Computed values

r²SCAN+U predicts that Na₂SrWF₈ (Pmmm, no. 47) has a site-resolved magnetic moment (W) of 1.03 Bohr magnetons.

r²SCAN+U+rVV10 predicts that CsRbV₂Cl₈ (R3̄, no. 148) has a site-resolved magnetic moment (V) of 1.66 Bohr magnetons.

r2SCAN gives RhPd2Au (R-3m) a site-resolved magnetic moment (Rh) of 1.29 Bohr magnetons and a site-resolved magnetic moment (Pd) of 0.38 Bohr magnetons.

r2SCAN gives VFe14Ga (Cmmm) a site-resolved magnetic moment (V) of -1.78 Bohr magnetons and a site-resolved magnetic moment (Ga) of -0.09 Bohr magnetons.